NbTaLi$_{2}$N$_{4}$ (space group C2/m, No. 12); LDA; volume of the conventional unit cell (16 atoms): 159.6 Å³; volume per atom: 9.976 Å³